Computed values

Zn4Cu2Sr9O14 (C2/m) by r²SCAN -> pressure derivative of the highest mode frequency 4.3 cm-1/GPa, mode Grüneisen parameter of the highest-frequency phonon 0.61, lowest mode gamma of vibrations at 50 cm-1 or higher -0.4, K 92 GPa
chalcopyrite CdSiAs2 (I-42d) by r²SCAN -> pressure derivative of the highest mode frequency 6.9 cm-1/GPa, mode Grüneisen parameter of the highest-frequency phonon 1.22, lowest mode gamma of vibrations at 50 cm-1 or higher -1.9, K 68 GPa
G-phase Al16Co7Zr6 by r²SCAN -> pressure derivative of the highest mode frequency 4.7 cm-1/GPa, mode Grüneisen parameter of the highest-frequency phonon 1.60, lowest mode gamma of vibrations at 50 cm-1 or higher 0.5, K 137 GPa